DFT results

Within r²SCAN, Sr3Ga2S6 (space group C2/c) is found to have a mean longitudinal polar phonon of 29 meV. A (10-14)-oriented surface of rhombohedral KSn6Ge24MoTe32 (space group R3m, No. 160) was studied in r2SCAN+rVV10 (remark: perhaps lowered by a distortion), where its surface energy equals 0.33 J/m². When TaFe2 (P63/mmc) is measured, a = 4.81, c = 7.85 Å (hexagonal). hexagonal Laves phase TaFe2 was studied in vdW-DF-cx, where its lattice constant a equals 4.704 Å and its lattice constant c equals 7.750 Å. The lithium interstitial in wurtzite boron nitride (at the chemical potential limit most favorable to the defect) was studied in r2SCAN with HSE06 band edges, where its formation energy with Fermi level at valence band top (charge +1) equals 1.54 eV and its formation energy with Fermi level at valence band top (charge 0) equals 7.95 eV. The hydrogen interstitial in trigonal CaCu2S2 (space group P-3m1, No. 164) was studied in r2SCAN with HSE06 band edges, where its zero phonon line (electron capture at charge 0) equals 1.23 eV, its relaxation energy (electron capture at charge 0) equals 0.34 eV, its mean phonon energy (electron capture at charge 0) equals 49 meV, its lower bound on the Huang Rhys factor (electron capture at charge 0) equals 7.0, its classical barrier to nonradiative capture (electron capture at charge 0) equals 0.58 eV and its emission peak if radiative (electron capture at charge 0) equals 0.89 eV. monoclinic PdRuBr6 (space group C2/m, No. 12) was studied in r2SCAN+rVV10, where its hole mass (along [10−1]) equals 0.37 m_e, its hole mass (along [101]) equals 5.2 m_e and its hole mass (along b) equals 18 m_e. F-43m silicon carbide (110)/I-43d bismuth orthosilicate (110) was studied in r2SCAN+rVV10 with HSE06 band edges, where its valence offset (film less substrate) equals 1.73 eV. Within HSE, monoclinic SrCa5Se6 (space group C2/m, No. 12) is found to have a calculated band gap of 2.98 eV. Within r²SCAN, orthorhombic CaPtAg (space group Imma, No. 74) is found to have a formation energy of -0.64 eV per atom. Within r2SCAN + SOC, tetragonal Bi2OSe2 (space group P4/nmm, No. 129) (remark: The undoped crystal's own electrons and holes change the coefficient by 10 μV/K or more up to 10¹⁹ per cm³ at 600 K and up to 10²⁰ at 900 K, and the second set's often at heavier doping and lower temperature too. Those values, of which some even have their sign reversed, hang on the gap, and on giving electrons and holes the same relaxation time. r2SCAN usually makes a gap too narrow. HSE06 gives these bands a gap of 0.48 eV) is found to have a undoped Seebeck coefficient (a, 300 K) of -192 μV/K, a undoped Seebeck coefficient (a, 600 K) of -118 μV/K, a undoped Seebeck coefficient (a, 900 K) of -89 μV/K, a undoped Seebeck coefficient (c, 300 K) of 583 μV/K, a undoped Seebeck coefficient (c, 600 K) of 249 μV/K and a undoped Seebeck coefficient (c, 900 K) of 118 μV/K. Within r²SCAN, tetragonal BaSrCu4V4O16 (space group I-42d, No. 122) is found to have a nearest neighbours (V–O) of 1.68 Å, a nearest neighbours (Cu–O) of 1.91 Å, a nearest neighbours (Sr–O) of 2.62 Å and a nearest neighbours (Ba–O) of 2.78 Å. SiO2(amorphous)/HfO2(largely crystalline) with a layer of 75% Ta–25% Gd mixed oxide was studied in r2SCAN with HSE06's opening (remark: a learned potential made the glass; 4f levels left out), where its calculated slab gap equals 4.791 eV. Within PBEsol+DMFT, tetragonal Pd5Ni2 (space group I4/mmm, No. 139) is found to have a largest lasting moment of a d shell in the paramagnet of 0.576 μB, a largest instantaneous moment of a d shell of 1.069 μB and a mass enhancement of the quasiparticles of 1.802. Within r2SCAN+rVV10, orthorhombic Mg2NiO3 (space group Immm, No. 71) is found to have a largest atomic moment of 1.61 μB, a magnetisation of 0.00 T and a lead of parallel spins over the best other order of -74 meV per magnetic atom. Within r²SCAN, La2AgAuGe2 (space group P-6m2) is found to have a formation energy of -0.84 eV per atom. hexagonal tricesium arsenide (space group P63cm, No. 185) was studied in r2SCAN+rVV10, where its energy above hull equals 0.0 meV/atom, its cohesive energy equals 1.81 eV/atom and its density equals 4.33 g/cm³. A zinc self-interstitial in rutile zinc(II) fluoride (space group P42/mnm, No. 136) was studied in DD-RSH-CAM (remark: further charges may be stable), where its transition level above valence band (+2/+1) equals 8.18 eV, its transition level below conduction band (+2/+1) equals 2.10 eV, its transition level above valence band (+1/0) equals 8.57 eV and its transition level below conduction band (+1/0) equals 1.71 eV. H6Si2O (space group P212121) was studied in r2SCAN+rVV10, where its mean Bader basin volume (H) equals 12.9 Å³, its mean Bader basin volume (Si) equals 5.2 Å³ and its mean Bader basin volume (O) equals 17.9 Å³. orthorhombic YNi2Ga (space group Pmma, No. 51) was studied in r²SCAN, where its unscreened plasma energy of free electrons equals 4.25 eV, its least unscreened plasma energy over polarisations equals 3.78 eV, its lowest plasmon equals 13.78 eV, its plasmonic quality −ε1/ε2 at 633 nm equals 0.45, its sunlight absorbed by an opaque piece equals 36 % and its daylight through a 10 nm film equals 29 %. Within r²SCAN, trigonal Co2Si3 (space group P-3m1, No. 164) is found to have a volume of 11.6 Å³ per atom. Within r²SCAN, orthorhombic La5CoAl2 (space group Pbam, No. 55) is found to have an electrons per atom (filled shells, Al 3p) of 2.1 and a band centre from the Fermi level (filled shells, Al 3p) of -1.05 eV. SrCa2 (space group P4/nmm) was studied in r²SCAN, where its unscreened plasma energy of free electrons equals 3.49 eV, its least unscreened plasma energy over polarisations equals 3.26 eV, its lowest plasmon equals 4.09 eV, its width of clear window above plasmon equals 0.09 eV, its plasmonic quality −ε1/ε2 at 633 nm equals 1.7 and its sunlight absorbed by an opaque piece equals 26 %. Within r²SCAN, orthorhombic cesium tetrafluoroaurate(III) (space group Immm, No. 71) is found to have an energy above hull of 0.0 meV/atom, a cohesive energy of 3.24 eV/atom, a density of 5.95 g/cm³ and a formation energy with spin-orbit coupling of -1.985 eV/atom. A (10-11)-oriented surface of hexagonal YAl3C3 (space group P63/mmc, No. 194) (top layer a half-occupied layer of Y, then AlC, from the bulk band edges) was studied in r²SCAN, where its surface electron affinity equals 3.45 eV. Within HSE, a (3 1 1)-oriented surface of monoclinic Gd2ZnO4 (space group C2/m, No. 12) (top layer Gd2ZnO, then 3 O, from the bulk band edges) is found to have a surface electron affinity of 1.20 eV. Within r2SCAN+rVV10 with HSE06 band edges, Fm-3m TiN(100) on P63/m Ba4Ta2O9(0001) (remark: this method failed a lab check: a barrier's change between two metals on one substrate) is found to have an electron barrier of 3.70 eV and a hole barrier of 1.90 eV. cubic Fr2AgScCl6 (space group Fm-3m, No. 225) was studied in r2SCAN + SOC, where its valence spin splitting equals 0.00 meV, its valence spin splitting coefficient α equals 0.00 eV Å, its conduction spin splitting equals 0.00 meV and its conduction spin splitting coefficient α equals 0.00 eV Å. Within r²SCAN, tetragonal CoNi2Rh (space group I-4m2, No. 119) is found to have a mean Bader charge (Co) of 0.34 e, a mean Bader charge (Ni) of 0.04 e and a mean Bader charge (Rh) of -0.41 e. Within r²SCAN, a (1 1 0)-oriented surface of tetragonal Sr4Mg3Ag (space group P4/mmm, No. 123) (t_film = 14.3 Å) is found to have a mean distance to the nearest neighbour of 3.434 Å, a distance between the film's outermost nuclei of 11.95 Å and a shortest distance between two atoms of 3.233 Å. Within HSE, tetragonal Ca8As5H (space group I-4, No. 82) is found to have a calculated least direct gap of 2.26 eV and a calculated band gap with spin-orbit coupling of 1.90 eV. tetragonal ScTiCu (space group P4/nmm, No. 129) was studied in r²SCAN, where its unscreened plasma energy of free electrons equals 3.78 eV, its least unscreened plasma energy over polarisations equals 2.70 eV, its lowest plasmon equals 13.90 eV, its plasmonic quality −ε1/ε2 at 633 nm equals 0.22, its sunlight absorbed by an opaque piece equals 41 % and its daylight through a 10 nm film equals 28 %. rhombohedral InSbS2 (space group R-3m, No. 166) was studied in r2SCAN+rVV10, where its unscreened plasma energy of free electrons equals 4.39 eV, its least unscreened plasma energy over polarisations equals 1.16 eV, its lowest plasmon equals 16.72 eV, its interband onset equals 1.13 eV and its sunlight absorbed by an opaque piece equals 52 %.